First-principles data

band alignment (HSE06, as a correction to r2SCAN+U) predicts that CaWO4(010) in P2/c (against: InP) has a HSE06 CBO vs. InP of 1.02 eV, a HSE06 VBO for holes coming from InP of 2.59 eV and a minimum carrier injection barrier from InP at the lowest-energy surface in HSE06 of 1.02 eV.